1. MgScIrGe (F-43m): DFT (LDA) unit cell volume (16 atoms) 244.5 Å³
2. Zr3S2Se4 (P-3m1): r²SCAN+rVV10 unit cell volume 222.2 Å³, number of formula units Z 1
3. NaLi2YSb2 (P-3m1): SCAN unit cell volume 136.3 Å³, number of atoms in the cell 6, volume per atom 22.71 Å³
4. Ba2H2O (P-3m1): r²SCAN+rVV10 unit-cell volume 100.3 Å³, number of atoms in the cell 5, volume per atom 20.06 Å³
5. Zn2SnGeO6 (R3): rigid-ion Morse (force field) conventional cell volume (hexagonal axes) 306.4 Å³, number of formula units Z 3
6. Pb2SnNb3O9 (Cmmm): DFT (r2SCAN) unit cell volume 399.4 Å³, number of atoms in the cell 30
7. ordered In0.5Ga1.5O3 (R3): DFT (PBEsol) cell volume V (hexagonal axes, 30 atoms) 311.8 Å³, volume per atom 10.39 Å³
8. PbSiAs2 (R3m): PBE+D3(BJ) volume of the unit cell (hexagonal axes) 340.4 Å³, number of atoms in the cell 12
9. orthorhombic WP: DFT (r2SCAN) unit cell volume 116.3 Å³, number of formula units Z 4
10. PtSi2 (Pnnm): PET-MAD-S 1.6 (machine-learned potential) unit cell volume (Z = 2) 95.86 Å³
11. Sr3SmZr4F25 (Cm): PBE0 unit cell volume 1336 Å³, number of formula units Z 2, volume per atom 20.25 Å³
12. PdPtOCl2 (C2/c): MACE-MPA-0 (machine-learned potential) (remark: doubtful: it relaxed to a cell whose proportions differ from the given one's by over 8%) unit-cell volume (20 atoms) 441.9 Å³, volume per atom 22.10 Å³
13. Y2Al5In (I4/mmm): MACE-MPA-0 (machine-learned potential) cell volume 325.6 Å³, number of formula units Z 2
14. Zr5Si (R32): MACE-MPA-0 (machine-learned potential) unit cell volume (hexagonal axes) 373.6 Å³, number of formula units Z 3
15. A15 V3Sn: DFT (PBEsol) volume of the unit cell (8 atoms) 117.6 Å³
16. PbB2Se4 (I422): MACE-MPA-0 (machine-learned potential) conventional cell volume (14 atoms) 327.6 Å³